Computed values

HSEsol predicts that NiWS4 [P2/c] has a volume of the conventional unit cell (12 atoms) of 187.7 Å³.
r2SCAN+rVV10 predicts that rhombohedral PbGeTe2 [No. 160] has a unit cell volume (hexagonal axes) of 731.8 Å³ and a number of atoms in the cell of 24.
r²SCAN predicts that orthorhombic BaNi2Cu3 [No. 63] has a volume of the unit cell (24 atoms) of 395.3 Å³.
EAM (force field) predicts that tetragonal NiPd2Fe [No. 123] has a unit cell volume of 53.05 Å³ and a number of atoms in the cell of 4.